First-principles data

| crystal | space group | system | method | lattice thermal conductivity within one 100 nm grain (a) [W/(m K)] | lattice thermal conductivity within one 100 nm grain (b) [W/(m K)] | lattice thermal conductivity within one 100 nm grain (c) [W/(m K)] |
|---|---|---|---|---|---|---|
| Mg3MnSe4 | Pmn21 | at 300 K | r2SCAN+rVV10 | 5.8 | 5.7 | 6.7 |